DFT results

[DFT-LDA] Ba2SnTe3 (barium tin telluride) in #15: volume of the unit cell = 909.6 Å³, number of formula units Z = 4, volume per atom = 37.90 Å³